First-principles data

LuSi in Cmcm by PBEsol -> volume of the conventional unit cell (8 atoms) 155.5 Å³
PtTe4 in R-3m, #166 by r2SCAN+rVV10 -> cell volume (hexagonal axes, Z = 3) 401.4 Å³
Cu3AgIn2 in P1 by PET-OMat-S (machine-learned potential) (remark: doubtful) -> unit cell volume 99.00 Å³, number of formula units Z 1, volume per atom 16.50 Å³
Sc6Sn2O in P-3m1, #164 by r²SCAN -> unit cell volume 179.3 Å³, number of formula units Z 1
Zr3Cu4Si2 in P-62m, #189 by PBEsol -> unit cell volume 135.7 Å³, number of formula units Z 1
Cr4Ir7Sn6 in Im-3m by PBE -> volume of the conventional unit cell (34 atoms) 606.6 Å³, volume per atom 17.84 Å³
Rb2Sc2Bi2Te in I4/mmm by PET-OMat-S (machine-learned potential) -> cell volume 552.5 Å³, number of formula units Z 2, volume per atom 39.46 Å³
RbCd2BO3Cl2 in R32 by PBEsol -> unit cell volume (hexagonal axes) 674.7 Å³, number of formula units Z 3
Na2La2V2SiO10 in I4/mmm by r²SCAN -> volume of the unit cell (34 atoms) 390.0 Å³
Rb2NiGe2O6 in C2221 by PBE+U -> unit cell volume (44 atoms) 750.2 Å³, volume per atom 17.05 Å³
Ba2PdMoTe4 in P1 by r²SCAN -> unit cell volume 1665 Å³, number of atoms in the cell 48
YMgFe4 in F-43m, #216 by r²SCAN -> cell volume V 376.1 Å³, number of formula units Z 4